DFT results

Task: estimate the DFT-HSE06 result for tetragonal VPd2Cu (I4/mmm).
Answer: cell volume V 113.7 Å³, number of atoms in the cell 8 and volume per atom 14.22 Å³

Q: What does PET-OMat-S+D3(BJ) (machine-learned potential) give for monoclinic Cs6ZnSnTe6 (Cm)?
A: The cell volume V (Z = 2) is 1342 Å³.

Task: estimate the r2SCAN+rVV10 result for tetragonal La2MgSb2 (P4/mbm).
Answer: cell volume V (10 atoms) 301.9 Å³

Q: What does DFT-r2SCAN give for monoclinic RbSbS2 (C2/c)?
A: The cell volume V is 529.1 Å³ and the number of atoms in the cell is 16.

Task: estimate the r2SCAN+rVV10 result for Tl2SnAs2O6 (P-3m1).
Answer: cell volume V (11 atoms) 182.5 Å³ and volume per atom 16.59 Å³

Task: estimate the DFT-r2SCAN result for LiMgBO3 (C2/c).
Answer: cell volume V 453.6 Å³ and number of atoms in the cell 48

Task: estimate the DFT-r2SCAN result for Ti2ReGa (Fm-3m).
Answer: cell volume V 243.2 Å³ and number of atoms in the cell 16

Task: estimate the DFT-PBEsol result for orthorhombic Ru2Ni3Al3Si2 (Amm2).
Answer: cell volume V (20 atoms) 239.1 Å³

Q: What does r2SCAN+U give for orthorhombic neodymium oxytungstate (Nd2WO6) (P212121)?
A: The cell volume V (36 atoms) is 531.7 Å³ and the volume per atom is 14.77 Å³.

Task: estimate the SevenNet-0 (machine-learned potential) result for tetragonal CsRb3I2Br2 (I4/mmm).
Answer: cell volume V (16 atoms) 805.6 Å³

Task: estimate the DFT (LDA) result for BiInS3 (P21/m).
Answer: cell volume V (Z = 2) 239.5 Å³ and volume per atom 23.95 Å³

Q: What does DFT-r2SCAN give for hexagonal ZrCo6P4 (P-6m2)?
A: The cell volume V is 123.9 Å³ and the number of atoms in the cell is 11.